Computed values

We ran r2SCAN on zirconium lead oxide (Zr4PbO2) (P6_3/mmc) and found that its magnetic moment is 0.00 μB per formula unit.
When NiGa2 (Immm) is calculated with r2SCAN, the magnetic moment is 0.00 μB per formula unit.
We ran r2SCAN on HfN10Nb5Sc3Zn (C222_1) and found that its magnetic moment is 0.00 μB per formula unit.
We ran r2SCAN+rVV10 on K2H2C(OH)2 (P-1) and found that its magnetic moment is 0.00 μB per formula unit.
We ran r2SCAN+U on copper cobalt oxide (Cu6CoO8) (Fm-3m) and found that its magnetic moment is 1.00 μB per formula unit.
We ran r2SCAN+U on copper iron fluoride (Cu2Fe3F10) (C2/m) and found that its magnetic moment is 0.00 μB per formula unit.
We ran r2SCAN+rVV10 on magnesium rhodium silver antimonide (Mg2RhAgSb2) (P-4m2) and found that its magnetic moment is 0.00 μB per formula unit.
We ran r2SCAN on hafnium beryllium boride (Hf2BeB3) (Fmmm) and found that its magnetic moment is 0.00 μB per formula unit.
We ran optPBE-vdW on Mn5Fe4Rh (P4/mmm) (remark: another spin order may be lower) and found that its magnetic moment is 16.40 μB per formula unit.
We ran r2SCAN+U on manganese scandium titanium oxide (MnScTiO5) (P-1) and found that its magnetic moment is 0.00 μB per formula unit.
We ran MS2 on MnFeGa2 (P4/mmm) (remark: other calculations of this phase find no net moment) and found that its magnetic moment is 4.46 μB per formula unit.
We ran r2SCAN on Sr2ZnGeSi2 (P63/mmc) and found that its magnetic moment is 0.00 μB per formula unit.
We ran r2SCAN on BeCdSn2P4 (I-4) and found that its magnetic moment is 0.00 μB per formula unit.
We ran PBEsol on BaHg4In2Ge2 (P4/mmm) and found that its magnetic moment is 0.00 μB per formula unit.
When Ti3Co4Ga (R-3m) is calculated with r2SCAN, the magnetic moment is 3.00 μB per formula unit.
We ran r2SCAN on Ti3Fe2Si3 (P63/mcm) and found that its magnetic moment is 0.00 μB per formula unit.
We ran r2SCAN on BaGa3SbO5 (P21) and found that its magnetic moment is 0.00 μB per formula unit.
We ran rev-vdW-DF2 on calcium bismuth telluride (CaBi2Te4) (R-3m) and found that its magnetic moment is 0.00 μB per formula unit.
When MgIn14TcO24 (P-1) is calculated with HSEsol (remark: the magnetic order is undecided), the magnetic moment is 3.00 μB per formula unit.
When intermetallic Mn5Mo2 (I4/mmm) is calculated with r2SCAN+SOC (remark: doubtful; another spin order may be lower), the magnetic moment is 15.41 μB per formula unit.
When mercury cadmium selenide (Hg2CdSe) (P4/mmm) is calculated with r2SCAN+rVV10, the magnetic moment is 0.00 μB per formula unit.
When GeSe4TeW2 (P3) is calculated with r2SCAN, the magnetic moment is 0.00 μB per formula unit.
When copper iron fluoride (Cu4FeF7) (F-43m) is calculated with r2SCAN, the magnetic moment is 0.00 μB per formula unit.
When F5RbSi (P-3m1) is calculated with r2SCAN+rVV10, the magnetic moment is 0.00 μB per formula unit.